Computed values

alpha-germanium telluride; B3LYP (remark: it relaxed far from the starting structure); volume of the conventional unit cell (hexagonal axes) 416.0 Å³; number of formula units Z 3
TaRhCu$_2$Ni$_2$ in Imm2, No. 44; DFT-HSE06; volume of the conventional unit cell 147.3 Å³; number of formula units Z 2; volume per atom 12.28 Å³